DFT results

Calculations on Sn$_2$Ge$_3$O$_8$ (R$\bar{3}$m, No. 166) with r²SCAN yield a volume per atom of 15.7 Å³/atom.